Crystal & Space group & Method & ρ [g/cm³] & Energy relative to competing phases [meV/atom] & Cohesive energy E$_{c}$ [eV per atom] \\
\hline
ScCrTaO7 & C2/m & r2SCAN+rVV10 & 4.60 & 135 & 6.29 \\